DFT-r2SCAN predicts that Sc₅InGa₂ intermetallic in I4/mcm has a magnetic moment of 0.16 μ_B/atom.

r2SCAN with HSE06 band edges predicts that potassium incorporated on the barium sublattice in barium lanthanum indium oxide BaLa₂In₂O₇ in P4₂/mnm (in the growth regime where the defect forms most readily) (remark: further charges may be stable) has a formation energy (charge +1, Fermi level at VBM) of 1.68 eV, a formation energy (charge 0, Fermi level at VBM) of 1.43 eV and a formation energy (charge -1, Fermi level at VBM) of 2.03 eV.